Ga2NP (R3m), +3% biaxial strain in the (0001) plane, other dimensions held
functional: PBEsol
lowest ω_opt(Γ) (< 0 if imaginary): 68.37 cm-1

ZnIn2Se4 (P-42m)
functional: PBEsol
lowest ω_opt(Γ) (< 0 if imaginary): 54.19 cm-1

GaN (P4_2/mnm)
functional: PBEsol
lowest ω_opt(Γ) (< 0 if imaginary): 76.56 cm-1
lattice thermal conductivity (κxx + κyy + κzz)/3 at 300 K: 137.3 W m⁻¹ K⁻¹
κL (⊥ c, 300 K): 123.4 W m⁻¹ K⁻¹
c-axis lattice thermal conductivity at 300 K: 165.1 W m⁻¹ K⁻¹
orientation-averaged phonon thermal conductivity at 300 K for isotopically pure material: 147.7 W m⁻¹ K⁻¹
experimental value: GaN (P63mc): thermal conductivity = 2 W/(cm K) (single crystal, 1e+18 carriers per cm³, in the basal plane, 298 K, n-type, laser flash), thermal conductivity = 2 W/(cm K) (single crystal, 1e+18 carriers per cm³, along c, 298 K, n-type, laser flash); GaN (phase not stated): thermal conductivity = 2.1 W/(cm K) (298 K, high-quality single crystal)

LuBrI2 (P2_1/m), +1.5% biaxial strain in the (010) plane, other dimensions held
functional: HSE06+D3(BJ)
lowest ω_opt(Γ) (< 0 if imaginary): 34.78 cm-1

Sr2CN2F2 (P-3m1), -0.5% uniaxial strain along [1-100]
functional: optB88-vdW
lowest ω_opt(Γ) (< 0 if imaginary): 67.63 cm-1

wurtzite GaP (P63mc)
functional: PBEsol
lowest ω_opt(Γ) (< 0 if imaginary): 74.16 cm-1
lattice thermal conductivity (κxx + κyy + κzz)/3 at 300 K: 108.4 W m⁻¹ K⁻¹
κL (⊥ c, 300 K): 110.7 W m⁻¹ K⁻¹
orientation-averaged phonon thermal conductivity at 300 K for isotopically pure material: 119.9 W m⁻¹ K⁻¹
experimental value: GaP (F-43m): thermal conductivity = 0.77 W/(cm K), or 77 W/(m K) (300 K, n-type); GaP (cubic, F-43m): thermal conductivity = 0.77 W/(cm K), or 77 W/(m K) (300 K)

LaPt4Pd (F-43m)
functional: HSE06
lowest ω_opt(Γ) (< 0 if imaginary): 51.84 cm-1

Y2Ir3Zn (R-3m)
functional: PBEsol
lowest ω_opt(Γ) (< 0 if imaginary): 50.84 cm-1
e-ph resistivity at 300 K (I ∥ ab): 64.46 uOhm cm
e-ph resistivity at 300 K (I ∥ c): 42.88 uOhm cm
electron-phonon coupling strength λ: 0.649
conduction-electron mean free path at 300 K: 2.902 nm

Ga4Pb (I4/m), on the lattice of Al4Pb
functional: PET-OMat-S (machine-learned potential)
lowest ω_opt(Γ) (< 0 if imaginary): 49.73 cm-1

LiInSSe (I2_12_12_1)
functional: r2SCAN+D3(BJ)
lowest ω_opt(Γ) (< 0 if imaginary): 74.97 cm-1
orientationally averaged electronic relative permittivity εr,∞: 5.040
orientationally averaged refractive index in the long-wavelength limit: 2.245

TaRhPt (P63/mmc), on the lattice of TaRhCo
functional: PBEsol
lowest ω_opt(Γ) (< 0 if imaginary): 80.89 cm-1

Cd3Cu (Pmm2)
functional: HSE06
lowest ω_opt(Γ) (< 0 if imaginary): 61.26 cm-1